[r²SCAN] orthorhombic K4Cu3MgF12 (Cmmm): unit cell volume (Z = 2) = 514.4 Å³
[SevenNet-0 (machine-learned potential)] cubic Li4MnF7 (F-43m): unit cell volume (Z = 4) = 610.6 Å³, volume per atom = 12.72 Å³
[r²SCAN] Hf5Ru6Sb (Immm): unit cell volume (24 atoms) = 401.5 Å³
[HSE06] Hg2WO4 (C2/c): unit cell volume = 469.7 Å³, number of formula units Z = 4
[r²SCAN] monoclinic BiGa(PO4)2 (C2): unit cell volume (Z = 2) = 362.4 Å³, volume per atom = 15.10 Å³
[MACE-MPA-0 (machine-learned potential)] MnP-type FeAs (Pnma): unit cell volume = 105.5 Å³, number of formula units Z = 4
[r²SCAN] cubic Sr12Pd6Bi (Im-3): unit cell volume = 1316 Å³, number of atoms in the cell = 38, volume per atom = 34.63 Å³
[r²SCAN] orthorhombic CaPt4Si2 (Pnma): unit cell volume = 464.2 Å³, number of formula units Z = 4
[MACE-MPA-0 (machine-learned potential)] In5B2P5As2 (Imm2): unit cell volume (Z = 2) = 634.8 Å³, volume per atom = 22.67 Å³
[AM05] antifluorite Ir2P: unit cell volume = 168.3 Å³, number of formula units Z = 4
[r²SCAN] rhombohedral Ba4Pd4LiAg3Zn4 (R3m): unit cell volume (hexagonal axes) = 1188 Å³, number of formula units Z = 3
[r²SCAN+rVV10] rhombohedral MgSnN2 (R-3m): unit cell volume (hexagonal axes) = 133.4 Å³, number of atoms in the cell = 12
[r²SCAN] ScMg8Au6 (R-3): unit cell volume (hexagonal axes) = 908.1 Å³, number of atoms in the cell = 45, volume per atom = 20.18 Å³
[SOGGA] MgAl2Se4 (I-4): unit cell volume = 345.2 Å³, number of atoms in the cell = 14
[PBEsol] iridarsenite (IrAs2) (P21/c): unit cell volume = 208.9 Å³, number of formula units Z = 4, volume per atom = 17.41 Å³
[PBEsol] stannite Ag2CoSnS4: unit cell volume = 341.7 Å³, number of atoms in the cell = 16
[HSE06] GaBAs2 (Pmc21): unit cell volume = 142.5 Å³, number of formula units Z = 2
[r²SCAN] monoclinic IrSbSe (P21/c): unit cell volume = 250.7 Å³, number of formula units Z = 4, volume per atom = 20.89 Å³
[PBE] AlP (R-3m): unit cell volume (hexagonal axes, 12 atoms) = 257.5 Å³
[r²SCAN] triclinic ZnIn2S2TeSe (P1): unit cell volume = 192.9 Å³, number of formula units Z = 1, volume per atom = 27.56 Å³
[r²SCAN] orthorhombic NaLiSc2O4 (Imma): unit cell volume = 349.4 Å³, number of atoms in the cell = 32
[optPBE-vdW] cubic Ag3SO4F (P-43m): unit cell volume (9 atoms) = 130.8 Å³
[r²SCAN] tetragonal ScSF (P42/mmc): unit cell volume (Z = 2) = 108.2 Å³
[PBE] CeFeSi2 (Cmcm): unit cell volume = 270.4 Å³, number of formula units Z = 4, volume per atom = 16.90 Å³